Computed values

compound & symmetry & functional & cell volume [Å³] & number of atoms in the cell \\
\hline
cubic Au7 Ru1 & Fm-3m, no. 225 & vdW-DF3-opt1 & 537.7 & 32 \\